Ru3 W1 [No. 187] was studied in DFT-r2SCAN, where its conventional cell volume (Z = 1) equals 56.48 Å³. Ca1 Ir1 O6 Sr2 [No. 87] was studied in DFT-r2SCAN, where its conventional cell volume (Z = 2) equals 274.6 Å³ and its volume per atom equals 13.73 Å³. Within PET-OMat-S (machine-learned potential), B2NSb [P3m1] is found to have a unit cell volume of 47.90 Å³, a number of formula units Z of 1 and a volume per atom of 11.97 Å³. KCu3S2 [C2/m] was studied in DFT-r2SCAN, where its unit-cell volume (Z = 4) equals 426.0 Å³. Within DFT-r2SCAN, rock-salt HoS is found to have a cell volume (Z = 4) of 163.9 Å³ and a volume per atom of 20.49 Å³. Within r²SCAN+rVV10, NaAg2ThCl8 [P2/m] is found to have a unit cell volume (12 atoms) of 316.9 Å³ and a volume per atom of 26.41 Å³. Ba1 Ca1 N1 [No. 160] was studied in DFT-r2SCAN, where its cell volume V (hexagonal axes) equals 262.1 Å³ and its number of atoms in the cell equals 9. Within r²SCAN+rVV10, O5 Pb2 Zr1 [No. 4] is found to have a unit cell volume (Z = 8) of 910.7 Å³.